Task: estimate the r²SCAN result for Sc₂MgHf₂ (R3̄m).
Answer: net spin moment 0.00 μ_B/atom

Task: estimate the r²SCAN result for BaLaZnAmO₅ (Fmmm).
Answer: net spin moment 0.67 μ_B/atom

Q: What does r²SCAN give for KEuO2 (P63/mmc)?
A: The net spin moment is 1.50 μ_B/atom.

Q: What does r²SCAN give for RbRa₂IrO₆ (P2₁/c)?
A: The net spin moment is 0.00 μ_B/atom.

Task: estimate the r²SCAN result for LiCu3TiTe4 (P-43m).
Answer: net spin moment 0.00 μ_B/atom

Task: estimate the r2SCAN+rVV10 result for UO2At (Cmcm).
Answer: net spin moment 0.00 μ_B/atom

Q: What does r2SCAN+rVV10 give for RhV₂S₆ (C2/m)?
A: The net spin moment is 0.00 μ_B/atom.

Task: estimate the r²SCAN result for YMn₃Ga₉ (C2/m) (uniaxial [001] strain of +3%, laterally clamped).
Answer: net spin moment 0.70 μ_B/atom

Task: estimate the r²SCAN result for FeNi₆Pd (P6̄m2).
Answer: net spin moment 0.99 μ_B/atom

Q: What does DFT-LDA give for NbCu₇ (Fm3̄m)?
A: The net spin moment is 0.00 μ_B/atom.

Task: estimate the r2SCAN+U result for BiMn7O12 (Cm).
Answer: net spin moment 1.40 μ_B/atom

Q: What does r²SCAN give for Nb₂Ir₆B (Fm3̄m)?
A: The net spin moment is 0.00 μ_B/atom.

Q: What does r2SCAN+U give for NiPtO₄ (Cmmm)?
A: The net spin moment is 0.00 μ_B/atom.

Q: What does r2SCAN+U give for CeMnIrO6 (P-31c)?
A: The net spin moment is 0.22 μ_B/atom.

Q: What does r²SCAN give for Hf₂Ni₂Sn (P4₂/mnm)?
A: The net spin moment is 0.00 μ_B/atom.

Task: estimate the r²SCAN result for ZrCoNiGaAl₄ (I4mm) (remark: the magnetic order is undecided).
Answer: net spin moment 0.00 μ_B/atom

Q: What does r2SCAN+rVV10 give for NpPd₂Sb (P4/mmm)?
A: The net spin moment is 1.03 μ_B/atom.

Task: estimate the r²SCAN result for FeCo5Ga6 (Immm).
Answer: net spin moment 0.00 μ_B/atom

Task: estimate the r2SCAN+U result for rutile MnF2 (P42/mnm).
Answer: net spin moment 0.00 μ_B/atom

Q: What does r²SCAN give for ZrMn₄Al₈ (I4/mmm)?
A: The net spin moment is 0.74 μ_B/atom.

Q: What does HSE give for Mn₃Al₂Si (Cmmm)?
A: The net spin moment is 1.51 μ_B/atom.

Task: estimate the HSEsol result for spinel ZnSc₂Se₄.
Answer: net spin moment 0.00 μ_B/atom

Task: estimate the r²SCAN result for CuZnCr₄S₈ (F4̄3m).
Answer: net spin moment 0.79 μ_B/atom

Q: What does HSE03 give for Mn13CoIr2 (P4/mmm) (remark: doubtful: it relaxed to a cell whose proportions differ from the given one's by over 8%)?
A: The net spin moment is 3.64 μ_B/atom.